tetragonal CaAuZnAl2 (I4mm) / r²SCAN / occupation n_5d per Au atom 9.7 / occupied Au 5d band centre relative to EF -5.47 eV / occupation n_3d per Zn atom 9.9 / occupied Zn 3d band centre relative to EF -7.54 eV / occupation n_3p per Al atom 2.7 / occupied Al 3p band centre relative to EF -3.20 eV
orthorhombic RbAlSiO4 (Pna21) / r²SCAN / cell volume per atom 15.3 Å^3/atom
rhombohedral InAl(BO3)2 (R-3) / r²SCAN / bulk elastic modulus 199 GPa
Ag2GeO3 (P212121) / r²SCAN / C11 120 GPa / C12 80.7 GPa / C13 91.5 GPa / C22 91.1 GPa / C23 78.5 GPa / C33 115 GPa
tetragonal Ba3Sn4 (P42/mnm) / r²SCAN / formation enthalpy -0.77 eV/atom
monoclinic Sr5Si4 (C2/m) / r²SCAN / minimum Si–Si interatomic distance 2.47 angstrom / minimum strontium–silicon bond distance d_min 3.24 angstrom
amorphous germanium-antimony-selenium (29 at.% Ge, 34 at.% Sb and 37 at.% Se) / r2SCAN with HSE06's shift (remark: a learned potential made the glass) / refractive index n at λ = 1550 nm 4.461
Zr5Si3 in contact with AlSb(110) / r²SCAN / specific interfacial energy 0.96 J m-2
monoclinic Ba2Cu2P2Te2O13 (C2/c) / r²SCAN / phonon cutoff frequency 1112 cm^-1 / average phonon frequency 390 cm^-1 / equivalent Debye temperature for the first phonon frequency moment 749 K / widest gap in the phonon density of states 172 cm^-1 / E_ZPE 72.6 meV/atom / specific heat at constant volume at 298 K 0.414 J/g·K
NbPtAu (Cmcm) / r²SCAN / resistivity–mean free path product along the worst axis 30.8 ×10⁻¹⁶ Ω m²
orthorhombic As2ZrO5 (Cmc21) / PBEsol / cell volume per atom 14.8 Å^3/atom
orthorhombic BaCaMgSbP (Cmc21) / r²SCAN / index of refraction for a-polarized light 2.858 / index of refraction for b-polarized light 2.867 / refractive index for light polarized along the c axis 2.890
orthorhombic RbInTe (Cmcm) / r2SCAN+rVV10 / ε1 at 633 nm 6.6 / absorptive part ε2 of the complex permittivity for 633 nm light 0.91
tetragonal CaRu2Ge2 (101) (I4/mmm), outermost layer half a layer of Ca, subsurface Ru / r²SCAN / workfunction 3.70 eV
cubic BaAgSi (P213) / r²SCAN / electric field gradient Vzz at Si -0.41 ×10²¹ V/m² / Si quadrupolar asymmetry parameter ηQ 0.00
rhombohedral sodium hexachlorozirconate (Na2ZrCl6) (R-3) / rVV10 / formation enthalpy -2.04 eV/atom; vs measured: Na2ZrCl6 (P-3m1): formation enthalpy = -1835 kJ/mol (298 K)